Calculated properties

PBE+D3(BJ) run on InGaSSe in R3m, atomically thin sheet, thickness 1 layer finished: cleavage energy = 0.31 J/m²
r2SCAN+D3(BJ) run on rhombohedral BiI3 in R-3, atomically thin sheet, thickness 1 layer finished: cleavage energy = 0.17 J/m²